{"compound": "SnNa₂TeO₆", "space_group": "P2₁/c", "system": "free holes", "method": "HSE06 with spin–orbit coupling", "Seebeck coefficient (1e+18 cm⁻³ doping, 600 K) [uV/K]": 837, "Seebeck coefficient (1e+19 cm⁻³ doping, 600 K) [uV/K]": 639, "Seebeck coefficient (1e+20 cm⁻³ doping, 600 K) [uV/K]": 441, "Seebeck coefficient (1e+21 cm⁻³ doping, 600 K) [uV/K]": 244}
{"compound": "Pt₅Pd₂B₂", "space_group": "P1̄", "method": "r2SCAN meta-GGA", "mean Bader charge on palladium atoms [e]": 0.08, "mean Bader charge on platinum atoms [e]": -0.29, "mean Bader charge on boron atoms [e]": 0.65}
{"compound": "Ca₄Sb₃", "space_group": "I4̄3d", "method": "r²SCAN+rVV10", "magnetization M [μB per atom]": 0.00}
{"compound": "ScMg5Au6", "space_group": "Immm", "method": "r2SCAN meta-GGA", "interband contribution to ε2 at 3 eV": 5.3, "interband contribution to ε2 at 5 eV": 3.5}